When MgGa2SiAs4 in I-42m is calculated with HSE06 + spin-orbit coupling, the intrinsic Seebeck coefficient along the a axis at 900 K is -544 μV/K and the thermoelectric power of the undoped crystal parallel to the c axis at 900 K is -382 μV/K.
When BaAgAuSiTe4 in C2 is calculated with r2SCAN + spin-orbit coupling (remark: The undoped crystal's own electrons and holes change the coefficient by 10 μV/K or more up to 10¹⁸ per cm³ at 300 K, up to 10¹⁹ at 600 K and up to 10¹⁹ at 900 K, and the second set's often at heavier doping and lower temperature too. Those values hang on the gap, and on giving electrons and holes the same relaxation time. r2SCAN usually makes a gap too narrow. HSE06 gives these bands a gap of 0.44 eV), the intrinsic S at 300 K is -17 μV/K, the intrinsic S at 600 K is 18 μV/K and the intrinsic S at 900 K is 21 μV/K.
When Y2GeNbN5 in Cmc21 is calculated with r2SCAN + spin-orbit coupling (remark: The undoped crystal's own electrons and holes change the coefficient by 10 μV/K or more up to 10¹⁸ per cm³ at 600 K and up to 10¹⁹ at 900 K, and the second set's often at heavier doping and lower temperature too. Those values, of which some even have their sign reversed, hang on the gap, and on giving electrons and holes the same relaxation time. r2SCAN usually makes a gap too narrow. HSE06 gives these bands a gap of 1.09 eV), the intrinsic S at 300 K is -336 μV/K, the intrinsic S at 600 K is -211 μV/K and the intrinsic S at 900 K is -178 μV/K.
We ran HSE06 + spin-orbit coupling on AgSn2As3 in Cc and found that its intrinsic S at 300 K is -4 μV/K, its intrinsic S at 600 K is -33 μV/K and its intrinsic S at 900 K is -56 μV/K.
When Cd4TeSe2S in I-42m is calculated with r2SCAN + spin-orbit coupling (remark: The undoped crystal's own electrons and holes change the coefficient by 10 μV/K or more up to 10¹⁸ per cm³ at 900 K, and the second set's often at heavier doping and lower temperature too. Those values hang on the gap, and on giving electrons and holes the same relaxation time. r2SCAN usually makes a gap too narrow. HSE06 gives these bands a gap of 1.43 eV), the intrinsic S at 600 K is -656 μV/K and the intrinsic S at 900 K is -438 μV/K.
We ran r2SCAN + spin-orbit coupling on MgPt3O6 in Cmmm (remark: The undoped crystal's own electrons and holes change the coefficient by 10 μV/K or more up to 10¹⁹ per cm³ at 600 K and up to 10²⁰ at 900 K, and the second set's often at heavier doping and lower temperature too. Those values hang on the gap, and on giving electrons and holes the same relaxation time. r2SCAN usually makes a gap too narrow. HSE06 gives these bands a gap of 1.21 eV) and found that its intrinsic S at 300 K is 623 μV/K, its intrinsic S at 600 K is 332 μV/K and its intrinsic S at 900 K is 231 μV/K.
When Pt5InP in P4/mmm is calculated with HSE06 + spin-orbit coupling, the intrinsic Seebeck coefficient along the a axis at 300 K is 1 μV/K, the intrinsic Seebeck coefficient along the a axis at 600 K is 3 μV/K, the intrinsic Seebeck coefficient along the a axis at 900 K is 4 μV/K, the thermoelectric power of the undoped crystal parallel to the c axis at 300 K is -4 μV/K, the thermoelectric power of the undoped crystal parallel to the c axis at 600 K is -8 μV/K and the thermoelectric power of the undoped crystal parallel to the c axis at 900 K is -12 μV/K.
When Sr3Ge2N2 in P21/m is calculated with r2SCAN + spin-orbit coupling (remark: The undoped crystal's own electrons and holes change the coefficient by 10 μV/K or more up to 10²¹ per cm³ at 300 K, up to 10²¹ at 600 K and up to 10²¹ at 900 K, and the second set's often at heavier doping and lower temperature too. Those values, of which some even have their sign reversed, hang on the overlap, and on giving electrons and holes the same relaxation time. r2SCAN can close a real gap. HSE06 gives these bands no gap), the S (undoped, third-best conducting axis, 300 K) is 0 μV/K, the S (undoped, third-best conducting axis, 600 K) is -1 μV/K and the S (undoped, third-best conducting axis, 900 K) is -2 μV/K.
We ran HSE06 + spin-orbit coupling on IrSbS in Pca21 and found that its intrinsic Seebeck coefficient along the a axis at 900 K is -253 μV/K, its Seebeck coefficient along b at zero doping and T = 900 K is -97 μV/K and its thermoelectric power of the undoped crystal parallel to the c axis at 900 K is -69 μV/K.
We ran r2SCAN + spin-orbit coupling on MgRuSn4 in I4/mcm (remark: The undoped crystal's own electrons and holes change the coefficient by 10 μV/K or more up to 10²¹ per cm³ at 300 K, up to 10²¹ at 600 K and up to 10²¹ at 900 K, and the second set's often at heavier doping and lower temperature too. Those values, of which some even have their sign reversed, hang on the overlap, and on giving electrons and holes the same relaxation time. HSE06 gives these bands no gap) and found that its intrinsic Seebeck coefficient along the a axis at 300 K is -20 μV/K, its intrinsic Seebeck coefficient along the a axis at 600 K is -27 μV/K, its intrinsic Seebeck coefficient along the a axis at 900 K is -28 μV/K, its thermoelectric power of the undoped crystal parallel to the c axis at 300 K is 8 μV/K, its thermoelectric power of the undoped crystal parallel to the c axis at 600 K is 8 μV/K and its thermoelectric power of the undoped crystal parallel to the c axis at 900 K is 10 μV/K.
When Ti3Ni4Sb4 in I-42m is calculated with HSE06 + spin-orbit coupling, the intrinsic Seebeck coefficient along the a axis at 600 K is 287 μV/K, the intrinsic Seebeck coefficient along the a axis at 900 K is 98 μV/K, the thermoelectric power of the undoped crystal parallel to the c axis at 600 K is -603 μV/K and the thermoelectric power of the undoped crystal parallel to the c axis at 900 K is -342 μV/K.
We ran r2SCAN + spin-orbit coupling on Bi2Cu2O2TeS in P4mm (remark: The undoped crystal's own electrons and holes change the coefficient by 10 μV/K or more up to 10²⁰ per cm³ at 300 K, up to 10²⁰ at 600 K and up to 10²¹ at 900 K, and the second set's often at heavier doping and lower temperature too. Those values hang on the gap, and on giving electrons and holes the same relaxation time. r2SCAN usually makes a gap too narrow. HSE06 gives these bands a gap of 0.27 eV) and found that its intrinsic S at 300 K is 37 μV/K and its intrinsic S at 600 K is 27 μV/K.